Calculations on a PbSe(2 1 1) slab (space group Pm-3m) (PbSe-terminated, with PbSe beneath) with r2SCAN+rVV10 yield a tensile surface stress averaged over directions of 0.0 N/m.
Calculations on MnNi4Zn (space group C2/m) with r2SCAN yield a mean Bader basin volume (Mn) of 10.4 Å³, a mean Bader basin volume (Ni) of 11.7 Å³ and a mean Bader basin volume (Zn) of 11.0 Å³.